Ba3InO in R-3m, Zn_In, on 1 of 7 sublattice sites | r²SCAN | length of lattice vector a 7.772 angstrom | lattice parameter c 9.539 angstrom | mean dopant–neighbour distance over the 12 closest atoms 3.918 angstrom | ΔV_atom/V_atom -0.242 %
HfSnZr in P31m, Na_Hf, on 1 of 9 sublattice sites | r²SCAN | average DOS within approximately ±0.4 eV of the Fermi level 0.617 states/eV per atom
pyrochlore O7Sc2Si2, Mg_Sc | r²SCAN with HSE06 band edges (remark: further charges may be stable) | (0/−1) acceptor level above the valence band 0.96 eV | (0/−1) acceptor level below the conduction band 4.71 eV
C6H10N8O5 in P-1 | r²SCAN+rVV10 | hole effective mass mh* at 20° to the [11−1] axis 3.3 m_0 | hole effective mass mh* at 30° to the [101] axis 7.6 m_0
CoPtNi2Si5 in Imm2, +3% biaxial strain in the (001) plane | PBEsol | average volume per atom 13.5 Å³/atom
IrLi2O6Sc in P2_1/c | r²SCAN | absolute local spin moment on Ir including SOC 0.57 μB
Hf3AlN in Cmcm | PET-OMat-S (machine-learned potential) | average volume per atom 16.8 Å³/atom
FePd2Te2 in Ibam | r²SCAN | density of states at the Fermi level 0.43 per eV per atom
Au3Pd12Ti in P4/mmm | r²SCAN | B 179 GPa
half-Heusler AsIrZr | r²SCAN | total magnetic moment per atom 0.00 Bohr magnetons per atom
MgO2 in Pa-3, Cs_Mg | r²SCAN, against HSE06's band edges | acceptor ionization energy 2.17 eV | trap depth of the deepest defect level, relative to the nearest band edge 2.17 eV | peak emission energy Eem of the defect 2.89 eV | classical energy barrier to non-radiative capture at the defect 1.62 eV
AuLa2ScTe5 in Cmc2_1, V_La, Wyckoff position 4a at (0, 0.12, 0.38), chemical potentials most favourable to the defect | r²SCAN+rVV10 with HSE06 band edges | formation energy with the Fermi level at midgap 0.45 eV
AgAuGa2Se4 in I-4, ε_[100] = +1.5%, uniaxial | r²SCAN | average volume per atom 24.7 Å³/atom
P-4m2 HgCdTe2(100) [zincblende (110)] on Pmc21 ScAlN2(100) [wurtzite (11-20)] | r²SCAN+rVV10 with HSE06 band edges | valence-band edge of HgCdTe2 above that of ScAlN2 0.49 eV | conduction-band edge of HgCdTe2 above that of ScAlN2 -3.29 eV
Hf2N2S in P-3m1 | r²SCAN | phonon frequency ω of the mode with the highest Raman intensity 121 1/cm | percentage contribution of the strongest mode to the total integrated Raman intensity 41 | Raman efficiency (strongest line) 1100 ×10⁻⁹ per cm per sr | Raman efficiency summed over all modes 2800 ×10⁻⁹ per cm per sr | average electronic permittivity εel 7.92
InMg14Sc in P4/mmm | r²SCAN | imaginary dielectric function ε2 (interband only) at 3 eV 4.4 | imaginary dielectric function ε2 (interband only) at 5 eV 1.0
Ag2In9Sr3 in Immm | r²SCAN | stiffness coefficient c11 87.1 GPa | stiffness coefficient c12 41.1 GPa | stiffness coefficient c13 23.0 GPa | stiffness coefficient c22 70.2 GPa | stiffness coefficient c23 25.4 GPa | stiffness coefficient c33 82.7 GPa
Ru3Sc2Sn in Cmmm | r²SCAN | ⟨q_Bader⟩(Sc) 1.52 e | ⟨q_Bader⟩(Ru) -1.13 e | ⟨q_Bader⟩(Sn) 0.35 e
Ti2NiAu in P4mm | r²SCAN | length of lattice vector a 3.165 angstrom | lattice parameter c 6.026 angstrom | ρ 9.665 g/cc | mean distance to the closest neighbouring atom 2.620 angstrom
CHf2In in R-3m, spin-orbit: if heavy | the Boltzmann equation for a metal (r²SCAN, scaled by Ziman's formula, with PBEsol's spin-orbit correction) | Ziman resistivity ρe-ph at T = 77 K (r²SCAN plus SOC correction, if any) 2.01 μΩ-cm
AlGe7Zr4 in I-4m2 | r²SCAN | stiffness coefficient c11 233 GPa | stiffness coefficient c12 89.5 GPa | stiffness coefficient c13 61.7 GPa | stiffness coefficient c33 181 GPa | stiffness coefficient c44 82.2 GPa | stiffness coefficient c66 115 GPa
Cu(100) contact to GaS monolayer | r²SCAN+rVV10 | unrelaxed work of adhesion 0.698 J/m² | monolayer–substrate separation 2.29 angstrom | work function Φ of the contact 4.648 eV | shift of the vacuum level caused by the 2D overlayer -0.510 eV
film of Co2Si(001) on Te2SO7(110) | r²SCAN+rVV10 (remark: this method failed a lab check: work of separation) | interface separation energy 1.25 J/m²
In7Te10 in R32 | r²SCAN+rVV10 | slope of Eg versus pressure 15.5 meV/GPa | calculated volume deformation potential of the band gap aV -0.31 eV | calculated logarithmic volume derivative of the minimum direct bandgap -0.35 eV | B 20.0 GPa
Pt3Ti2Zr3 in P6_3/mcm, Ti_i^×, periodic cell with 32 atoms | v2-sregTM | average DOS within approximately ±0.4 eV of the Fermi level 1.067 states/eV per atom
Ag2CdSe2SiTe2 in Fmm2 | r²SCAN+rVV10 | stiffness coefficient c44 13.4 GPa | stiffness coefficient c55 18.6 GPa | stiffness coefficient c66 8.7 GPa
Bi2Rb3Sc in Ibam | r²SCAN shifted to the HSE06 gap+SOC | calculated excess of the optical onset over the energy gap 0.54 eV | direct absorption edge (α = 10 μm⁻¹) 1.59 eV | α at 589 nm (direct transitions only) 21 per μm | ideal solar conversion efficiency of a 0.5 micron thick PV cell without phonon-assisted absorption 15.8 %
C4La3Rh in C2/m | r²SCAN | average volume per atom 17.8 Å³/atom
Ni2PdTa in I4/mmm | r²SCAN | Ta 5d PDOS at EF (states/eV/Ta atom) 0.50 | Ni 3d PDOS at EF (states/eV/Ni atom) 0.22 | Pd 4d PDOS at EF (states/eV/Pd atom) 0.16
F7LuMn in P2_1/m | r²SCAN+U | unsigned quadrupole coupling constant (QCC) of Mn 19.1 MHz | highest Mn NQR frequency 5.71 MHz
Ni6P5Sc2 in I4/mmm | r²SCAN | stiffness coefficient c11 289 GPa | stiffness coefficient c12 83.9 GPa | stiffness coefficient c13 137 GPa | stiffness coefficient c33 297 GPa | stiffness coefficient c44 87.7 GPa | stiffness coefficient c66 51.0 GPa
Mo4Nb in R-3m, cell parameters taken from VMo4 | PBEsol | lowest zone-center optical phonon frequency (negative if imaginary) 221.7 1/cm